Simulation summary

crystal	symmetry	functional	result
BaPa2O6	P-3m1	an optimally tuned hybrid (PBE-based, with a spin-orbit correction)	offset of the lowest direct gap above the band gap, calculated with the optimally tuned hybrid 0.13 eV
LiPF$_{6}$ (lithium hexafluorophosphate)	R$\bar{3}$	an optimally tuned hybrid (PBE-based)	offset of the lowest direct gap above the band gap, calculated with the optimally tuned hybrid 0.00 eV; tuned short-range Fock exchange fraction α 48.8 %; Wannier spread Ω of the orbital used for tuning 2.30 Å²